Calculated properties

Ca1 Pt2 Ti1 Zr1 (I-4m2) was studied in r2SCAN, where its unit cell volume equals 216.5 Å³, its number of atoms in the cell equals 10 and its volume per atom equals 21.65 Å³.
Within r2SCAN, Na2 Pd1 Te2 (C2/m) is found to have a cell volume V (10 atoms) of 281.1 Å³ and a volume per atom of 28.11 Å³.